First-principles data

## sodium thallium silver chloride (NaTlAg2Cl4) (No. 47)
DFT (r2SCAN) results
calculated smallest valence-to-conduction band separation at the same k-point: 2.23 eV

## GaGe3HTe4 (No. 156)
r²SCAN+D4 results
calculated smallest valence-to-conduction band separation at the same k-point: 0.57 eV

## distrontium germanide (No. 225)
hybrid DFT (HSE06) results
calculated smallest valence-to-conduction band separation at the same k-point: 0.74 eV

## KTiSbO5 (No. 9)
DFT (r2SCAN) results
calculated smallest valence-to-conduction band separation at the same k-point: 3.05 eV